Al2CS [P-4m2], T = 600 K by DFT (r2SCAN) => frequency ω at which the normalized cumulative κL of 100 nm grains reaches 50% 180 cm^-1, frequency ω at which the normalized cumulative κL of 100 nm grains reaches 90% 308 cm^-1